| compound | symmetry | functional | formation energy from the elements [eV per atom] |
|---|---|---|---|
| Ba1 Ga3 Pd1 | I4mm, #107 | r²SCAN | -0.60 |